TiYSbO6 (P312, No. 149)
functional: DFT-r2SCAN
remark: signs depend on the cell's orientation
piezoelectric stress coefficient (e14): -0.36 C/m²
piezoelectric stress coefficient (e22): 0.03 C/m²

BiTa3P6O24 (R3, No. 146)
functional: DFT-r2SCAN
remark: signs depend on the cell's orientation
piezoelectric stress coefficient (e11): -0.03 C/m²
piezoelectric stress coefficient (e14): -0.04 C/m²
piezoelectric stress coefficient (e15): 0.05 C/m²
piezoelectric stress coefficient (e22): 0.11 C/m²
piezoelectric stress coefficient (e31): 0.20 C/m²
piezoelectric stress coefficient (e33): 0.05 C/m²

ordered Mg0.75Cd0.25Te (P-43m, No. 215)
functional: r2SCAN+rVV10 and r2SCAN
remark: signs depend on the cell's orientation
piezoelectric stress coefficient (e14): 0.14 C/m²

AgCNH2S2 (I-42d, No. 122)
functional: DFT-r2SCAN
remark: signs depend on the cell's orientation
piezoelectric stress coefficient (e14): -0.10 C/m²
piezoelectric stress coefficient (e36): -0.02 C/m²

LiSr3Be3B3O9F4 (R3m, No. 160)
functional: DFT-r2SCAN
remark: signs depend on the cell's orientation
piezoelectric stress coefficient (e15): -0.16 C/m²
piezoelectric stress coefficient (e22): 0.60 C/m²
piezoelectric stress coefficient (e31): -0.04 C/m²
piezoelectric stress coefficient (e33): -0.26 C/m²

AlGd3O6 (Cmc2_1, No. 36)
functional: r2SCAN and HSE06
remark: signs depend on the cell's orientation
piezoelectric stress coefficient (e15): 0.31 C/m²
piezoelectric stress coefficient (e24): 0.12 C/m²
piezoelectric stress coefficient (e31): -0.13 C/m²
piezoelectric stress coefficient (e32): -0.38 C/m²
piezoelectric stress coefficient (e33): 0.15 C/m²

ordered Hg0.25Zn0.75S (P-43m, No. 215)
functional: DFT-r2SCAN
remark: signs depend on the cell's orientation
piezoelectric stress coefficient (e14): 0.30 C/m²

In2Li2GeSe6 (Cc, No. 9)
functional: r2SCAN+rVV10 and r2SCAN
remark: signs depend on the cell's orientation
piezoelectric stress coefficient (e31): 0.05 C/m²
piezoelectric stress coefficient (e32): 0.07 C/m²
piezoelectric stress coefficient (e33): -0.22 C/m²
piezoelectric stress coefficient (e35): -0.02 C/m²

ordered W0.5Mo0.5Te1.5Se0.5 (P-6m2, No. 187)
functional: r2SCAN+rVV10 and r2SCAN
remark: signs depend on the cell's orientation
piezoelectric stress coefficient (e22): 0.12 C/m²

CaGeSeO6 (P312)
functional: DFT-r2SCAN
remark: signs depend on the cell's orientation
piezoelectric stress coefficient (e14): -0.06 C/m²
piezoelectric stress coefficient (e22): 0.15 C/m²